compound & space group & system & method & remark & work function [eV] \\
\hline
Mn3AuN & Pm-3m & (110) surface, ending in half a plane of Mn over MnAuN & DFT-r2SCAN & - & 3.93 \\
UPtAl intermetallic & P-62m & (0001) facet, Pt$_{2}$Al$_{3}$ termination above U$_{3}$Pt & DFT-r2SCAN & - & 4.69 \\
GeSbTe$_{3}$ & R3m & sheet, layer count 2 & DFT-HSE06 & doubtful & 5.02 \\
titanium sulfide (Ti$_{8}$S$_{3}$) & C2/m & (001) facet, S termination above Ti & DFT-r2SCAN & - & 3.49 \\
TiRh4Zn2Al & P4/mmm & (101) surface, ending in 2 Zn over 2 Rh & DFT-r2SCAN & - & 4.31 \\
MnAl$_{5}$ intermetallic & P6$_{3}$22 & (10-10) facet, film thickness 12.4 Å & OFR2 & doubtful & 4.08 \\
TiIr2 & Cmmm & (010) surface, 17.7 Å film & DFT-PBEsol & - & 5.09 \\
sodium copper arsenide (NaCu$_{4}$As$_{2}$) & R-3m & (0001) facet & r2SCAN+rVV10 & - & 2.09 \\
cobalt niobium sulfide (CoNb$_{3}$S$_{6}$) & P6$_{3}$22 & (10-10) facet, half a layer of Nb$_{2}$S$_{4}$ termination above CoNb$_{2}$S$_{4}$ & DFT-r2SCAN & - & 4.44 \\
MgYPd4Sn2 & R-3m & (10-10) surface, 6.7 Å film & r2SCAN+SOC & - & 3.84 \\
ZrNiAl & P-62m & (11-21) surface, ending in 2 Ni over 2 Zr & DFT-r2SCAN & - & 4.02 \\
silver copper fluoride (Ag$_{4}$Cu$_{3}$F$_{10}$) & I4/mmm & (103) facet, CuF termination above F and Ag & DFT-r2SCAN & - & 6.05 \\
PtPd$_{8}$Sn$_{2}$ intermetallic & - & (001) film, ~12 Å thick, indexed on the ordered crystal's axes, outermost Pd replaced by Au & AM05 & - & 4.58 \\
lanthanum gold gallium silicide (LaAu$_{2}$GaSi) & P4/nmm & (100) facet, film thickness 8.7 Å & DFT-r2SCAN & - & 4.18 \\
Tb2PbN & P63/mmc & (10-10) surface & DFT-r2SCAN & - & 3.11 \\
SrCa$_{2}$Ir intermetallic & Cmcm & (001) facet, film thickness 13.8 Å & DFT-r2SCAN & - & 2.78 \\
Ni2MnGa & I4/mmm & (100) surface, 5.6 Å film & DFT-r2SCAN & - & 4.39 \\
cobalt nickel gallium arsenide (CoNiGaAs) & Pmn2$_{1}$ & (120) facet & DFT-r2SCAN & - & 4.76 \\
(130)-oriented Zr$_{4}$SiN$_{2}$ surface & Cmcm & - & DFT-PBEsol & - & 3.62 \\
(1 1 1) CPrRh3 surface & Pm-3m & terminated by PrRh3 over C & DFT-r2SCAN & - & 3.89 \\
Lu2TaS6 & P-31m & (0001) surface & r2SCAN+D4 & - & 6.83 \\
yttrium niobium carbide (Y$_{2}$NbC$_{2}$) & P-3m1 & (01-12) facet & r2SCAN+rVV10 & - & 2.90 \\
lanthanum cobalt carbide (La$_{3}$CoC$_{4}$) & C2/m & (100) facet, spin-unpolarized & r2SCAN+rVV10 & - & 2.70 \\
UCuGa intermetallic & P6$_{3}$/mmc & (10-10) facet, CuGa termination above 2 U & DFT-r2SCAN & - & 4.67 \\